Simulation summary

KMgInCl6 (P-31c) by r2SCAN+rVV10 → hole mass (in the ab plane) 6.3 m_e, hole mass (along c) 9.4 m_e
C7H9NO2S (P1, triclinic) by r2SCAN+rVV10 → energy of formation -0.25 eV/atom